We ran r2SCAN meta-GGA on Ga<sub>15</sub>TcON<sub>15</sub> (Cm) and found that its volume of the conventional unit cell is 743.7 Å³ and its number of formula units Z is 2.
When GaCrSe<sub>3</sub> (R3m) is calculated with r²SCAN+rVV10, the unit-cell volume (hexagonal axes) is 334.1 Å³, the number of atoms in the cell is 15 and the volume per atom is 22.27 Å³.
When PuCu4Ga (Cmmm) is calculated with r2SCAN meta-GGA, the cell volume V (Z = 2) is 184.0 Å³.
We ran r2SCAN meta-GGA on HfTaN (C2/m) and found that its volume of the conventional unit cell (12 atoms) is 171.1 Å³ and its volume per atom is 14.26 Å³.
When LiIrTl2H6 (P-3m1) is calculated with r2SCAN meta-GGA, the unit-cell volume (10 atoms) is 134.0 Å³.
We ran r2SCAN meta-GGA on AgAlSe<sub>2</sub> (P4<sub>2</sub>/m) and found that its unit cell volume (8 atoms) is 240.1 Å³.
When TaRhP (P-62m) is calculated with MACE-MPA-0 (machine-learned potential), the cell volume is 128.5 Å³ and the number of atoms in the cell is 9.
We ran r2SCAN meta-GGA on HgZn<sub>2</sub>BeTe<sub>4</sub> (I-42m) and found that its unit cell volume (Z = 2) is 453.8 Å³.
When PdSe2 (Pa-3) is calculated with DFT (PBEsol), the conventional cell volume (12 atoms) is 232.7 Å³.
We ran DFT-LDA on ordered Ba<sub>0.5</sub>Sr<sub>0.5</sub>PbO<sub>3</sub> (Cmmm) and found that its volume of the unit cell (20 atoms) is 302.8 Å³.
We ran DFT (PBE) on MnGe4Se2Te3 (I4mm) and found that its volume of the unit cell is 502.0 Å³ and its number of atoms in the cell is 20.
We ran TM on MgRuIrGe (F-43m) and found that its cell volume (Z = 4) is 220.5 Å³.
When Ge<sub>2</sub>Ga<sub>2</sub>Se<sub>5</sub> (P-3m1) is calculated with rev-vdW-DF2, the volume of the conventional unit cell (9 atoms) is 200.2 Å³.
When Au6CdSb (Pmm2) is calculated with r2SCAN meta-GGA, the unit cell volume is 150.0 Å³ and the number of atoms in the cell is 8.
We ran DFT (PBEsol) on Zr2TiVN4 (R3m) and found that its conventional cell volume (hexagonal axes, Z = 3) is 247.6 Å³.
We ran PBE+D3 on BaZnF<sub>4</sub> (Cmc2<sub>1</sub>) and found that its unit cell volume (Z = 4) is 366.2 Å³.
When CaNb<sub>3</sub>O<sub>8</sub> (Cm) is calculated with r2SCAN meta-GGA, the cell volume (24 atoms) is 345.1 Å³ and the volume per atom is 14.38 Å³.
We ran r2SCAN meta-GGA on Y<sub>2</sub>Pt<sub>3</sub>AuGa<sub>4</sub> (P-4m2) and found that its cell volume V (Z = 1) is 186.8 Å³.
When cementite-type Cr<sub>3</sub>C is calculated with r2SCAN meta-GGA, the unit cell volume is 155.8 Å³, the number of formula units Z is 4 and the volume per atom is 9.740 Å³.
We ran AM05 on ordered Cd<sub>0.75</sub>Hg<sub>0.25</sub>Te (R3m) and found that its unit cell volume (hexagonal axes) is 822.7 Å³, its number of atoms in the cell is 24 and its volume per atom is 34.28 Å³.
When Sc2NbAlC (P4/mmm) is calculated with DFT-LDA, the cell volume V (Z = 1) is 81.47 Å³ and the volume per atom is 16.29 Å³.
When Ag<sub>2</sub>Zn<sub>7</sub>Ga<sub>2</sub> (C2/m) is calculated with r2SCAN meta-GGA, the unit cell volume (Z = 2) is 350.5 Å³ and the volume per atom is 15.93 Å³.
We ran DFT (PBEsol) on NaNbO<sub>3</sub> (R3c) and found that its cell volume V (hexagonal axes) is 357.9 Å³ and its number of formula units Z is 6.
When Cu2MgGeTe4 (I-42m) is calculated with MN15, the unit-cell volume (Z = 2) is 455.6 Å³.